Computed values

Task: estimate the r2SCAN meta-GGA result for Ni2YZn in P63/mmc.
Answer: energy above hull 36 meV/atom, cohesive energy 4.11 eV/atom, states at Fermi level 0.54 per eV per atom, unenhanced Sommerfeld coefficient 5.12 mJ/(mol K²) and density 6.98 g/cm³

Task: estimate the r2SCAN meta-GGA result for GePdSrZn2 in Imm2.
Answer: energy above hull 114 meV/atom, cohesive energy 3.05 eV/atom, states at Fermi level 0.40 per eV per atom, unenhanced Sommerfeld coefficient 4.70 mJ/(mol K²) and density 6.63 g/cm³

Q: What does r2SCAN meta-GGA give for Fe6Sn6Tb in Cmcm?
A: The energy above hull is 70 meV/atom, the states at Fermi level is 0.36 per eV per atom, the unenhanced Sommerfeld coefficient is 11.0 mJ/(mol K²), the density is 8.80 g/cm³ and the net moment without 4f moments is 0.00 μB per formula unit.

Task: estimate the r2SCAN meta-GGA result for Se3Y4Zn in Pm-3m.
Answer: energy above hull 26 meV/atom, cohesive energy 4.81 eV/atom, states at Fermi level 0.44 per eV per atom, unenhanced Sommerfeld coefficient 8.24 mJ/(mol K²) and density 5.63 g/cm³

Task: estimate the r2SCAN meta-GGA result for Ag7CaGa5 in Imm2.
Answer: energy above hull 55 meV/atom, cohesive energy 2.91 eV/atom, states at Fermi level 0.30 per eV per atom, unenhanced Sommerfeld coefficient 9.2 mJ/(mol K²) and density 8.21 g/cm³

Task: estimate the r2SCAN meta-GGA result for Ga5Ti2Zr in I4/mmm.
Answer: energy above hull 17 meV/atom, cohesive energy 4.20 eV/atom, states at Fermi level 0.43 per eV per atom, unenhanced Sommerfeld coefficient 8.00 mJ/(mol K²) and density 6.85 g/cm³

Q: What does r2SCAN meta-GGA give for HfMo2Nb3 in P4/mmm?
A: The energy above hull is 42 meV/atom, the cohesive energy is 6.21 eV/atom, the states at Fermi level is 1.07 per eV per atom, the unenhanced Sommerfeld coefficient is 15.12 mJ/(mol K²), the density is 10.13 g/cm³ and the formation energy with spin-orbit coupling is -0.059 eV/atom.

Task: estimate the r2SCAN meta-GGA result for BaCa4Si3 in P4/mmm.
Answer: energy above hull 87 meV/atom, cohesive energy 3.52 eV/atom, states at Fermi level 0.47 per eV per atom, unenhanced Sommerfeld coefficient 8.80 mJ/(mol K²) and density 2.63 g/cm³

Task: estimate the r2SCAN meta-GGA result for Co3IrSi2 in Pmc21.
Answer: energy above hull 39 meV/atom, cohesive energy 5.47 eV/atom, states at Fermi level 0.50 per eV per atom, unenhanced Sommerfeld coefficient 7.02 mJ/(mol K²), density 10.29 g/cm³ and formation energy with spin-orbit coupling -0.359 eV/atom

Task: estimate the r2SCAN meta-GGA result for Mo11Cr5 in Pm.
Answer: energy above hull 119 meV/atom, cohesive energy 4.84 eV/atom, states at Fermi level 0.35 per eV per atom, unenhanced Sommerfeld coefficient 13.3 mJ/(mol K²) and density 9.23 g/cm³

Task: estimate the r²SCAN+rVV10 result for SeSnTeTl2 in P21/m.
Answer: energy above hull 20 meV/atom, cohesive energy 3.05 eV/atom, states at Fermi level 0.04 per eV per atom, unenhanced Sommerfeld coefficient 0.50 mJ/(mol K²), density 7.46 g/cm³ and formation energy with spin-orbit coupling -0.332 eV/atom

Q: What does r2SCAN meta-GGA give for AlBaPt in Pnma?
A: The energy above hull is 87 meV/atom, the cohesive energy is 4.60 eV/atom, the states at Fermi level is 0.61 per eV per atom, the unenhanced Sommerfeld coefficient is 4.32 mJ/(mol K²), the density is 7.30 g/cm³ and the formation energy with spin-orbit coupling is -0.810 eV/atom.

Q: What does r2SCAN meta-GGA give for GaIn2Sr in Amm2?
A: The energy above hull is 102 meV/atom, the cohesive energy is 2.77 eV/atom, the states at Fermi level is 0.33 per eV per atom, the unenhanced Sommerfeld coefficient is 3.08 mJ/(mol K²) and the density is 6.03 g/cm³.

Q: What does r2SCAN meta-GGA give for Ru2V3W in Cmmm?
A: The energy above hull is 22 meV/atom, the cohesive energy is 6.04 eV/atom, the states at Fermi level is 0.84 per eV per atom, the unenhanced Sommerfeld coefficient is 11.82 mJ/(mol K²), the density is 10.89 g/cm³ and the formation energy with spin-orbit coupling is -0.273 eV/atom.

Q: What does r2SCAN meta-GGA give for SrCaMg2Au4 in R-3m?
A: The energy above hull is 29 meV/atom, the cohesive energy is 3.32 eV/atom, the states at Fermi level is 0.42 per eV per atom, the unenhanced Sommerfeld coefficient is 7.92 mJ/(mol K²), the density is 8.51 g/cm³ and the formation energy with spin-orbit coupling is -0.704 eV/atom.

Task: estimate the r2SCAN meta-GGA result for CaGaMgZn in F-43m.
Answer: energy above hull 80 meV/atom, cohesive energy 2.31 eV/atom, states at Fermi level 0.25 per eV per atom, unenhanced Sommerfeld coefficient 2.36 mJ/(mol K²) and density 4.03 g/cm³

Q: What does r2SCAN meta-GGA give for Bi2GaMg4 in P1?
A: The energy above hull is 144 meV/atom, the cohesive energy is 2.17 eV/atom, the states at Fermi level is 0.16 per eV per atom, the unenhanced Sommerfeld coefficient is 2.59 mJ/(mol K²), the density is 5.63 g/cm³ and the formation energy with spin-orbit coupling is -0.123 eV/atom.

Task: estimate the r2SCAN meta-GGA result for FeRh3Ti8 in P4/mmm.
Answer: energy above hull 21 meV/atom, cohesive energy 5.39 eV/atom, states at Fermi level 0.55 per eV per atom, unenhanced Sommerfeld coefficient 15.5 mJ/(mol K²) and density 6.91 g/cm³

Task: estimate the r2SCAN meta-GGA result for PtSiTi in P21/m.
Answer: energy above hull 16 meV/atom, cohesive energy 6.06 eV/atom, states at Fermi level 0.37 per eV per atom, unenhanced Sommerfeld coefficient 2.58 mJ/(mol K²), density 10.14 g/cm³ and formation energy with spin-orbit coupling -1.044 eV/atom

Task: estimate the r2SCAN meta-GGA result for CuNiZn5 in P4/mmm.
Answer: energy above hull 111 meV/atom, cohesive energy 2.33 eV/atom, states at Fermi level 0.34 per eV per atom, unenhanced Sommerfeld coefficient 5.67 mJ/(mol K²) and density 7.73 g/cm³

Q: What does r2SCAN meta-GGA give for PdTiZn in P4/nmm?
A: The energy above hull is 49 meV/atom, the cohesive energy is 3.89 eV/atom, the states at Fermi level is 0.52 per eV per atom, the unenhanced Sommerfeld coefficient is 3.69 mJ/(mol K²) and the density is 8.16 g/cm³.

Q: What does r2SCAN meta-GGA give for Ca2IrZn6 in P-3m1?
A: The energy above hull is 22 meV/atom, the cohesive energy is 2.57 eV/atom, the states at Fermi level is 0.34 per eV per atom, the unenhanced Sommerfeld coefficient is 7.20 mJ/(mol K²), the density is 6.91 g/cm³ and the formation energy with spin-orbit coupling is -0.330 eV/atom.

Q: What does r2SCAN meta-GGA give for AlAsNi5 in P4/mmm?
A: The energy above hull is 0.0 meV/atom, the cohesive energy is 4.62 eV/atom, the states at Fermi level is 0.15 per eV per atom, the unenhanced Sommerfeld coefficient is 2.45 mJ/(mol K²) and the density is 7.92 g/cm³.

Task: estimate the r2SCAN meta-GGA result for Nb6FeP2 in P-62m.
Answer: energy above hull 110 meV/atom, cohesive energy 6.10 eV/atom, states at Fermi level 0.66 per eV per atom, unenhanced Sommerfeld coefficient 14.04 mJ/(mol K²) and density 7.87 g/cm³

Task: estimate the r²SCAN+rVV10 result for Br12Cs3Pu4 in Immm.
Answer: energy above hull 26 meV/atom, cohesive energy 3.76 eV/atom, states at Fermi level 0.61 per eV per atom, unenhanced Sommerfeld coefficient 27.4 mJ/(mol K²), density 5.08 g/cm³ and formation energy with spin-orbit coupling -1.862 eV/atom

Q: What does r2SCAN meta-GGA give for PdRhIrO6 in P-31c?
A: The energy above hull is 110 meV/atom, the cohesive energy is 4.44 eV/atom, the states at Fermi level is 0.24 per eV per atom, the unenhanced Sommerfeld coefficient is 4.95 mJ/(mol K²), the density is 8.61 g/cm³ and the formation energy with spin-orbit coupling is -0.706 eV/atom.

Task: estimate the r2SCAN meta-GGA result for As3Ir4La2Sc in P-4m2.
Answer: energy above hull 134 meV/atom, cohesive energy 5.86 eV/atom, states at Fermi level 0.45 per eV per atom, unenhanced Sommerfeld coefficient 10.5 mJ/(mol K²), density 11.46 g/cm³ and formation energy with spin-orbit coupling -0.943 eV/atom

Q: What does r2SCAN meta-GGA give for CeNa2PaS4 in P2/m?
A: The energy above hull is 49 meV/atom, the cohesive energy is 4.91 eV/atom, the states at Fermi level is 0.32 per eV per atom, the unenhanced Sommerfeld coefficient is 6.08 mJ/(mol K²), the density is 4.69 g/cm³ and the formation energy with spin-orbit coupling is -1.869 eV/atom.

Task: estimate the r2SCAN meta-GGA result for O12TaTi5 in C2/m.
Answer: energy above hull 6 meV/atom, cohesive energy 6.91 eV/atom, states at Fermi level 0.36 per eV per atom, unenhanced Sommerfeld coefficient 15.1 mJ/(mol K²), density 5.29 g/cm³ and formation energy with spin-orbit coupling -3.268 eV/atom

Task: estimate the r2SCAN meta-GGA result for Fe2Ni5Pd5 in C2/m.
Answer: energy above hull 52 meV/atom, cohesive energy 4.49 eV/atom, states at Fermi level 0.65 per eV per atom, unenhanced Sommerfeld coefficient 18.2 mJ/(mol K²) and density 10.18 g/cm³

Task: estimate the r2SCAN meta-GGA result for CuLa3Ni8 in R3m.
Answer: energy above hull 43 meV/atom, cohesive energy 4.62 eV/atom, states at Fermi level 0.53 per eV per atom, unenhanced Sommerfeld coefficient 14.9 mJ/(mol K²) and density 8.71 g/cm³

Q: What does r²SCAN+rVV10 give for Cr2Na3PaTe6 in C2/m?
A: The energy above hull is 40 meV/atom, the cohesive energy is 3.59 eV/atom, the states at Fermi level is 0.30 per eV per atom, the unenhanced Sommerfeld coefficient is 8.5 mJ/(mol K²), the density is 5.75 g/cm³ and the formation energy with spin-orbit coupling is -0.859 eV/atom.